Calculated properties

Within r2SCAN meta-GGA, Hf₂TaCN₂ [I4mm, #107] is found to have a ρ of 13.88 g/cm^3, an average nearest-neighbor distance ⟨dNN⟩ of 2.221 Å, an a of 3.189 Å, a unit-cell edge length c of 13.60 Å and an avg. NN distance at the Ta site (6 neighbors) of 2.251 Å. Within r2SCAN meta-GGA, lithium palladium germanide (Li₂Pd₂Ge) [R3̄m, #166] is found to have a ρ of 7.18 g/cm^3, an energy relative to the most stable decomposition products of 23 meV per atom, an atomization energy per atom of 3.59 eV atom⁻¹ and a Fermi-level density of states of 0.29 per eV per atom. thallium iron selenide (Tl₂FeSe₂) [Ibam, #72] was studied in r2SCAN meta-GGA (remark: not the ground state), where its ρ equals 7.309 g/cm^3, its average nearest-neighbor distance ⟨dNN⟩ equals 2.724 Å, its a equals 8.515 Å, its cell parameter along the b axis equals 12.10 Å, its unit-cell edge length c equals 5.492 Å and its avg. NN distance at the Tl site (10 neighbors) equals 3.529 Å. Within r2SCAN+rVV10, amorphous Zr-doped Al₂O₃ (5 cation % Zr) (remark: a learned potential made the glass) is found to have a mass density of 3.32 g/cm^3. Within r2SCAN meta-GGA, nickel platinum silicide (Ni₃PtSi₄) [P2₁/m, #11] is found to have a ρ of 7.89 g/cm^3, an energy relative to the most stable decomposition products of 6 meV per atom, an atomization energy per atom of 5.32 eV atom⁻¹ and a Fermi-level density of states of 0.27 per eV per atom. Within r2SCAN+rVV10, calcium magnesium telluride (CaMg₃Te₄) [R3̄m, #166] is found to have a ρ of 4.72 g/cm^3, an energy relative to the most stable decomposition products of 39 meV per atom and an atomization energy per atom of 3.42 eV atom⁻¹. Within DFT (PBEsol), BaSrCaFeS₆ [P4₂/mmc, #131] is found to have a ρ of 3.808 g/cm^3, an average nearest-neighbor distance ⟨dNN⟩ of 2.494 Å, an a of 6.828 Å, a unit-cell edge length c of 9.601 Å and an average first-shell bond length around the S site of 2.222 Å. Within r2SCAN+rVV10, amorphous antimony-tellurium-selenium (37 at.% Sb, 54 at.% Te and 9 at.% Se) (remark: a learned potential made the glass) is found to have a mass density of 5.792 g/cm^3, a modulus of elasticity of 21.046 GPa, an average coordination number Z of 2.653, a mean bond length of 2.870 Å and a formation energy relative to the pure elements of -0.025 eV atom⁻¹. Within r2SCAN meta-GGA, PdRhAl₄ intermetallic [P4/nmm, #129] (superlattice period 2 + 2) is found to have a ρ of 5.226 g/cm^3, an average nearest-neighbor distance ⟨dNN⟩ of 2.532 Å, an a of 4.143 Å, a unit-cell edge length c of 11.74 Å, an avg. distance from Pd to its 8 NNs of 2.553 Å and an avg. distance from Rh to its 8 NNs of 2.525 Å. Within r2SCAN meta-GGA, Co3In4 [R-3m] is found to have a ρ of 8.82 g/cm^3. Within DFT (PBEsol), Ba₄BiAs₃O₁₀ [P1, #1] is found to have a ρ of 6.128 g/cm^3, an average nearest-neighbor distance ⟨dNN⟩ of 2.009 Å, a cell parameter along the b axis of 7.111 Å, a unit-cell edge length c of 7.350 Å and an average first-shell bond length around the As site of 1.913 Å. a-Si-P-Al-O (cation ratio Si:P:Al = 59:25:16) was studied in r2SCAN+rVV10 (remark: a learned potential made the glass), where its mass density equals 2.304 g/cm^3, its modulus of elasticity equals 62.860 GPa, its mean cation coordination number equals 4.042, its mean bond length equals 1.620 Å and its formation energy relative to the pure elements equals -2.821 eV atom⁻¹. In the lab, (NH4)3(HSO4)(SO4) (letovicite, C2/c) shows a density of 1.83 g/cm³ (artificial). (NH₄)₃(HSO₄)(SO₄) [C2, #5] was studied in r2SCAN+rVV10, where its ρ equals 1.86 g/cm^3. Within r2SCAN meta-GGA, indium tungsten nitride (InWN₃) [P1, #1] is found to have a ρ of 5.73 g/cm^3, an energy relative to the most stable decomposition products of 85 meV per atom, an atomization energy per atom of 5.18 eV atom⁻¹ and a Fermi-level density of states of 0.11 per eV per atom. Ba2RuO6 [Cm] was studied in r2SCAN meta-GGA, where its ρ equals 5.94 g/cm^3, its energy relative to the most stable decomposition products equals 57 meV per atom, its atomization energy per atom equals 4.92 eV atom⁻¹ and its Fermi-level density of states equals 0.29 per eV per atom. InZrSbO₆ [P321, #150] was studied in r2SCAN+rVV10, where its ρ equals 6.46 g/cm^3 and its atomization energy per atom equals 5.56 eV atom⁻¹.